Calculations on YMnIrGe2 (I-4m2) with r2SCAN yield an avg. Bader vol. (Y) of 15.4 Å³, an avg. Bader vol. (Mn) of 12.1 Å³, an avg. Bader vol. (Ir) of 22.8 Å³ and an avg. Bader vol. (Ge) of 18.6 Å³.
Calculations on BaMgGe (P4/nmm) with r2SCAN yield a DOS within ~0.2 eV of E$_{F}$ of 0.084 states/eV per atom.
With HSE06, as a correction to r2SCAN+rVV10, we obtain for a (100) slab of rock-salt GaN (Fm$\bar{3}$m, no. 225) a surface HSE06-calculated ionization energy (IE) of 5.15 eV and a HSE06 electron affinity of the most stable surface of 3.00 eV. Experimentally, GaN (P63mc) has a surface ionisation energy of 7.5 eV (p-type; sum of electron affinity and band gap) and a surface electron affinity of 4.11 eV (n-type).
With r2SCAN, we obtain for monoclinic Li$_{3}$MnV$_{2}$S$_{6}$ (C2/m, no. 12) a nearest-neighbour bond length d(V–S) of 2.37 angstrom, a nearest-neighbour bond length d(Mn–S) of 2.39 angstrom and a nearest-neighbour bond length d(Li–S) of 2.56 angstrom.
With r2SCAN, we obtain for tetragonal Mg$_{3}$RhCu$_{2}$ (P4/mmm, no. 123) a spectral width of the hyperbolic regime of 0.00 eV and an average imaginary part of the interband relative permittivity (800–2500 nm) of 42.
With r2SCAN+rVV10, we obtain for an AuBr(001)/AlAs(110) junction an ideal work of separation of 0.178 J m⁻², a shortest interatomic distance across the interface of 3.42 angstrom and a potential step due to the interface dipole of 0.000244 eV.
Calculations on the (110) surface of MgInBi (F-43m) (7.4 Å film) with HSE06 yield a work function φ of 3.87 eV.
With r2SCAN, we obtain for ScTiTaO6 (P42nm) an elastic tensor component C$_{11}$ of 263 GPa, an elastic tensor component C$_{12}$ of 173 GPa, an elastic tensor component C$_{13}$ of 143 GPa, an elastic tensor component C$_{33}$ of 480 GPa, an elastic tensor component C$_{44}$ of 97.4 GPa and an elastic tensor component C$_{66}$ of 215 GPa.